Simulation summary

IrN₂RhSr₂ (space group Pmmm, No. 47); DFT (r2SCAN); cell volume (Z = 1): 111.0 Å³
GeHfO₄ (space group I4₁/amd, No. 141); DFT (r2SCAN); unit cell volume: 278.5 Å³; number of atoms in the cell: 24
LiLaCu2O5 (space group P-1); r2SCAN+rVV10; volume of the conventional unit cell: 114.6 Å³; number of atoms in the cell: 9
AsBr₅Cs₂ (space group I4mm, No. 107); PET-OMat-S (machine-learned potential); unit cell volume: 688.8 Å³; number of formula units Z: 2
O₆SnSr₂W (space group P1̄, No. 2); r2SCAN+rVV10; unit cell volume: 588.8 Å³; number of atoms in the cell: 40
HgMg₂O₃ (space group P2/m, No. 10); DFT (r2SCAN); cell volume V: 135.8 Å³; number of formula units Z: 2
Ag3BiS4 (space group I-42m); DFT (PBEsol); volume of the conventional unit cell: 383.7 Å³; number of atoms in the cell: 16
Na2In2GeSe6 (space group Cc); rev-vdW-DF2; conventional cell volume (44 atoms): 1272 Å³
Hf₂Nb₅S₁₂V (space group P1, No. 1); DFT (r2SCAN); unit-cell volume (20 atoms): 421.7 Å³; volume per atom: 21.09 Å³
CuAu-ordered CuInTe2 (space group P-4m2); DFT (PBEsol); conventional cell volume: 118.8 Å³; number of atoms in the cell: 4
Hg₂STe₄Zn₃ (space group R3m, No. 160); vdW-DF3-opt2; cell volume V (hexagonal axes): 885.9 Å³; number of formula units Z: 3
CuZnZr₂ (space group Fm3̄m, No. 225); DFT (PBEsol); volume of the conventional unit cell (16 atoms): 277.1 Å³; volume per atom: 17.32 Å³
Pt2AgCu4 (space group R3m); EAM (force field); unit-cell volume (hexagonal axes, 21 atoms): 278.6 Å³
Br₃LiSn (space group P2₁/m, No. 11); CHGNet 0.3.0 (machine-learned potential); volume of the unit cell: 330.2 Å³; number of formula units Z: 2
Te (space group Pm3̄m, No. 221); WC; volume of the unit cell: 31.18 Å³; number of atoms in the cell: 1; volume per atom: 31.18 Å³
Cl₅CuSe (space group C2, No. 5); r2SCAN+U+rVV10; volume of the unit cell: 330.0 Å³; number of formula units Z: 2